Simulation summary

Compound & Case & Method & ΔE_H2O* (r2SCAN) [eV] & ΔE_NH3* (r2SCAN) [eV] & H2O adsorption energy minus NH3 adsorption energy with the r2SCAN meta-GGA functional [eV] \\
\hline
C14 Be2W & (0001) facet, slab: large & r2SCAN & -1.17 & -1.58 & 0.41 \\